1. Ba<sub>2</sub>MgPt<sub>3</sub>Sb<sub>4</sub> (space group P-4m2): r²SCAN+rVV10 mean Ba Bader volume 25.8 Å³, mean Mg Bader volume 6.9 Å³, mean Pt Bader volume 26.5 Å³, mean Sb Bader volume 27.4 Å³
2. Ag<sub>3</sub>BSe<sub>4</sub> (space group Pmn2<sub>1</sub>): r2SCAN mean Ag Bader volume 21.5 Å³, mean B Bader volume 6.5 Å³, mean Se Bader volume 26.6 Å³
3. Ag<sub>3</sub>Zn<sub>2</sub>Al<sub>3</sub> (space group P-1): r2SCAN mean Ag Bader volume 20.0 Å³, mean Zn Bader volume 15.1 Å³, mean Al Bader volume 12.5 Å³
4. Li3Y2PuTe6 (space group C2/m): r²SCAN+rVV10 mean Li Bader volume 4.3 Å³, mean Y Bader volume 16.3 Å³, mean Pu Bader volume 22.8 Å³, mean Te Bader volume 46.3 Å³
5. C<sub>7</sub>H<sub>9</sub>NO<sub>6</sub>S (space group P-1): r²SCAN+rVV10 mean C Bader volume 9.4 Å³, mean H Bader volume 3.6 Å³, mean O Bader volume 16.9 Å³, mean N Bader volume 13.0 Å³, mean S Bader volume 3.6 Å³
6. CuMg<sub>2</sub>V<sub>2</sub>O<sub>8</sub> (space group P2<sub>1</sub>/c): r2SCAN mean Cu Bader volume 9.2 Å³, mean Mg Bader volume 4.7 Å³, mean V Bader volume 7.4 Å³, mean O Bader volume 13.8 Å³
7. GaTa<sub>4</sub>Se<sub>8</sub> (space group F-43m): r2SCAN mean Ga Bader volume 15.0 Å³, mean Ta Bader volume 14.4 Å³, mean Se Bader volume 26.5 Å³
8. V<sub>5</sub>Pd (space group Cmmm): r2SCAN mean V Bader volume 12.4 Å³, mean Pd Bader volume 19.4 Å³
9. CaIrInSn (space group Amm2): r2SCAN mean Ca Bader volume 14.0 Å³, mean Ir Bader volume 27.2 Å³, mean In Bader volume 23.1 Å³, mean Sn Bader volume 25.0 Å³
10. SrNiRhSb<sub>2</sub> (space group P4/nmm): r2SCAN mean Sr Bader volume 18.7 Å³, mean Ni Bader volume 16.5 Å³, mean Rh Bader volume 22.4 Å³, mean Sb Bader volume 25.1 Å³
11. C<sub>12</sub>H<sub>12</sub>Cl<sub>2</sub>CuN<sub>8</sub>O<sub>8</sub> (space group C2/m): r²SCAN+rVV10 mean Cu Bader volume 11.5 Å³, mean C Bader volume 9.5 Å³, mean O Bader volume 16.4 Å³, mean N Bader volume 13.0 Å³, mean H Bader volume 4.3 Å³, mean Cl Bader volume 5.5 Å³
12. CdBeS<sub>2</sub> (space group Pna2<sub>1</sub>): r2SCAN mean Cd Bader volume 19.1 Å³, mean Be Bader volume 2.1 Å³, mean S Bader volume 27.6 Å³
13. Sr<sub>2</sub>PtZn<sub>3</sub>Ge<sub>4</sub> (space group P-4m2): r2SCAN mean Sr Bader volume 18.6 Å³, mean Pt Bader volume 24.9 Å³, mean Zn Bader volume 16.5 Å³, mean Ge Bader volume 22.3 Å³
14. TlPb<sub>2</sub>Cl<sub>5</sub> (space group P2<sub>1</sub>/c): r²SCAN+rVV10 mean Tl Bader volume 29.7 Å³, mean Pb Bader volume 22.9 Å³, mean Cl Bader volume 28.3 Å³
15. Ca<sub>2</sub>Pt<sub>3</sub>Ge<sub>5</sub> (space group Cmc2<sub>1</sub>): r2SCAN mean Ca Bader volume 12.5 Å³, mean Pt Bader volume 23.5 Å³, mean Ge Bader volume 17.5 Å³
16. Sr<sub>2</sub>NpO<sub>2</sub>N<sub>2</sub> (space group I4/mmm): r2SCAN mean Sr Bader volume 17.9 Å³, mean Np Bader volume 14.0 Å³, mean O Bader volume 18.1 Å³, mean N Bader volume 13.7 Å³